{"formula": "In2BiTe", "sg": "Cmcm", "case": "(001) surface, 15.3 Å film", "xc": "WC", "work function φ [eV]": 4.23}
{"formula": "ZnSe2O5", "sg": "Pbcn", "xc": "r²SCAN", "shear modulus G [GPa]": 31.0, "Young's modulus [GPa]": 80.9, "transverse contraction ratio": 0.31, "theoretical density [g/cm3]": 4.69, "bulk modulus under hydrostatic loading [GPa]": 68.9, "universal elastic anisotropy index": 0.35}